First-principles data

Fe3(PO4)4 (space group P21/c) by r2SCAN+U -> density 3.21 g/cm³
La2Sn2O5 (space group R-3m) by r2SCAN+rVV10 -> density 5.97 g/cm³, signed distance to the hull of all other phases (positive above) 353 meV/atom, atomisation energy per atom 5.74 eV per atom
rhombohedral InTlS2 (space group No. 166) by r²SCAN -> density 6.56 g/cm³, signed distance to the hull of all other phases (positive above) -18 meV/atom, atomisation energy per atom 3.30 eV per atom
orthorhombic GaZnScMg (space group No. 47) by r²SCAN -> density 4.709 g/cm³, mean nearest-neighbour (NN) spacing 2.853 Å, a-axis lattice constant 3.554 Å, length of lattice vector b 4.464 Å, unit-cell parameter c 4.542 Å, average nearest-neighbor distance at the 12-coordinate Sc site 2.974 Å